Computed values

| formula | space group | theory | result | measured |
|---|---|---|---|---|
| SrLa₃P₄ | P2/c, #13 | r2SCAN+rVV10 | energy above the ground-state hull 94 meV per atom; cohesive energy of the solid 5.19 eV/atom; DOS at EF 0.81 per eV per atom; band-structure Sommerfeld coefficient γ_band 15.20 mJ/(mol K²); density 4.65 g/cc | - |
| Ca₂LaPt | Cmcm, #63 | r2SCAN | energy above the ground-state hull 40 meV per atom; cohesive energy of the solid 4.08 eV/atom; DOS at EF 0.93 per eV per atom; band-structure Sommerfeld coefficient γ_band 8.76 mJ/(mol K²); density 5.35 g/cc; formation enthalpy with spin-orbit coupling -0.619 eV/atom | - |
| CaNiRu | Imma | r2SCAN | energy above the ground-state hull 36 meV per atom; cohesive energy of the solid 4.38 eV/atom; DOS at EF 0.79 per eV per atom; band-structure Sommerfeld coefficient γ_band 5.58 mJ/(mol K²); density 6.69 g/cc | - |
| Sc₇Pt₂Se₂ | Imm2, #44 | r2SCAN | energy above the ground-state hull 0.0 meV per atom; cohesive energy of the solid 5.30 eV/atom; DOS at EF 0.72 per eV per atom; band-structure Sommerfeld coefficient γ_band 18.7 mJ/(mol K²); density 6.30 g/cc; formation enthalpy with spin-orbit coupling -1.244 eV/atom | - |
| Ba₂Ag₄InGe₃ | P-4m2, #115 | r2SCAN | energy above the ground-state hull 86 meV per atom; cohesive energy of the solid 3.27 eV/atom; DOS at EF 0.46 per eV per atom; band-structure Sommerfeld coefficient γ_band 10.9 mJ/(mol K²); density 7.21 g/cc | - |
| Hf3VGa2N2 | P3m1 | r2SCAN | energy above the ground-state hull 110 meV per atom; cohesive energy of the solid 5.97 eV/atom; DOS at EF 0.28 per eV per atom; band-structure Sommerfeld coefficient γ_band 5.28 mJ/(mol K²); density 10.7 g/cc; formation enthalpy with spin-orbit coupling -1.090 eV/atom | - |
| Zr5CdPb3 | P63/mcm | r2SCAN | energy above the ground-state hull 0.0 meV per atom; cohesive energy of the solid 4.57 eV/atom; DOS at EF 0.67 per eV per atom; band-structure Sommerfeld coefficient γ_band 14.22 mJ/(mol K²); density 9.66 g/cc; formation enthalpy with spin-orbit coupling -0.365 eV/atom | - |
| Pd5AuAl3 | P63/mcm | r2SCAN | energy above the ground-state hull 63 meV per atom; cohesive energy of the solid 4.56 eV/atom; DOS at EF 0.32 per eV per atom; band-structure Sommerfeld coefficient γ_band 6.75 mJ/(mol K²); density 10.11 g/cc; formation enthalpy with spin-orbit coupling -0.709 eV/atom | - |
| SrRh3Si2 | P6/mmm | r2SCAN | energy above the ground-state hull 24 meV per atom; cohesive energy of the solid 5.51 eV/atom; DOS at EF 0.30 per eV per atom; band-structure Sommerfeld coefficient γ_band 4.20 mJ/(mol K²); density 7.52 g/cc | - |
| Sc5MgRu4 | P4/mmm | r2SCAN | energy above the ground-state hull 1 meV per atom; cohesive energy of the solid 5.22 eV/atom; DOS at EF 0.53 per eV per atom; band-structure Sommerfeld coefficient γ_band 12.4 mJ/(mol K²); density 6.08 g/cc | - |
| SrAg2AuIn | Imm2 | r2SCAN | energy above the ground-state hull 48 meV per atom; cohesive energy of the solid 3.07 eV/atom; DOS at EF 0.32 per eV per atom; band-structure Sommerfeld coefficient γ_band 3.80 mJ/(mol K²); density 8.55 g/cc; formation enthalpy with spin-orbit coupling -0.401 eV/atom | - |
| Ti₂VAl₃ | Cmmm, #65 | r2SCAN | energy above the ground-state hull 7 meV per atom; cohesive energy of the solid 4.55 eV/atom; DOS at EF 0.47 per eV per atom; band-structure Sommerfeld coefficient γ_band 6.60 mJ/(mol K²); density 4.03 g/cc | - |
| CuAl | Pmmn, #59 | r2SCAN | energy above the ground-state hull 83 meV per atom; cohesive energy of the solid 3.90 eV/atom; DOS at EF 0.18 per eV per atom; band-structure Sommerfeld coefficient γ_band 0.86 mJ/(mol K²); density 5.70 g/cc | CuAl (body-centered orthorhombic): density 5.13 g/cm³ |
| Ag₆AuZn₂ | C2/m, #12 | r2SCAN | energy above the ground-state hull 15 meV per atom; cohesive energy of the solid 2.68 eV/atom; DOS at EF 0.26 per eV per atom; band-structure Sommerfeld coefficient γ_band 5.49 mJ/(mol K²); density 10.84 g/cc; formation enthalpy with spin-orbit coupling -0.057 eV/atom | - |
| ScMgPt₄Si₂ | Amm2, #38 | r2SCAN | energy above the ground-state hull 24 meV per atom; cohesive energy of the solid 5.73 eV/atom; DOS at EF 0.28 per eV per atom; band-structure Sommerfeld coefficient γ_band 5.20 mJ/(mol K²); density 11.98 g/cc; formation enthalpy with spin-orbit coupling -0.978 eV/atom | - |
| Ba₂ZnIn₃Al₄ | P-4m2, #115 | r2SCAN | energy above the ground-state hull 38 meV per atom; cohesive energy of the solid 3.05 eV/atom; DOS at EF 0.27 per eV per atom; band-structure Sommerfeld coefficient γ_band 6.4 mJ/(mol K²); density 5.14 g/cc | - |
| Hf₆Co₂N | P2₁/c, #14 | r2SCAN | energy above the ground-state hull 64 meV per atom; cohesive energy of the solid 6.41 eV/atom; DOS at EF 0.79 per eV per atom; band-structure Sommerfeld coefficient γ_band 16.74 mJ/(mol K²); density 12.81 g/cc; formation enthalpy with spin-orbit coupling -0.598 eV/atom | - |
| Ca₃LaZn₈ | R3m, #160 | r2SCAN | energy above the ground-state hull 48 meV per atom; cohesive energy of the solid 2.12 eV/atom; DOS at EF 0.49 per eV per atom; band-structure Sommerfeld coefficient γ_band 13.8 mJ/(mol K²); density 5.41 g/cc | - |
| Mn2Ga3 | P4/m | r2SCAN | energy above the ground-state hull 28 meV per atom; cohesive energy of the solid 3.17 eV/atom; DOS at EF 0.30 per eV per atom; band-structure Sommerfeld coefficient γ_band 3.60 mJ/(mol K²); density 7.35 g/cc | - |
| YCu₄Al₈Si | I4/mmm, #139 | r2SCAN | energy above the ground-state hull 0.0 meV per atom; cohesive energy of the solid 4.14 eV/atom; DOS at EF 0.22 per eV per atom; band-structure Sommerfeld coefficient γ_band 7.4 mJ/(mol K²); density 4.30 g/cc | - |
| Li₆Au₅Cd | Immm, #71 | r2SCAN | energy above the ground-state hull 4 meV per atom; cohesive energy of the solid 2.80 eV/atom; DOS at EF 0.25 per eV per atom; band-structure Sommerfeld coefficient γ_band 7.1 mJ/(mol K²); density 10.42 g/cc; formation enthalpy with spin-orbit coupling -0.491 eV/atom | - |
| Rh₄PdB₂ | Ima2, #46 | r2SCAN | energy above the ground-state hull 99 meV per atom; cohesive energy of the solid 5.65 eV/atom; DOS at EF 0.92 per eV per atom; band-structure Sommerfeld coefficient γ_band 15.12 mJ/(mol K²); density 10.53 g/cc | - |
| Ba₄Pd₃ | R-3m, #166 | r2SCAN | energy above the ground-state hull 41 meV per atom; cohesive energy of the solid 3.41 eV/atom; DOS at EF 0.41 per eV per atom; band-structure Sommerfeld coefficient γ_band 6.72 mJ/(mol K²); density 6.20 g/cc | - |
| CaMg3 | P63/mmc | r2SCAN | energy above the ground-state hull 53 meV per atom; cohesive energy of the solid 1.85 eV/atom; DOS at EF 0.51 per eV per atom; band-structure Sommerfeld coefficient γ_band 4.84 mJ/(mol K²); density 1.75 g/cc | - |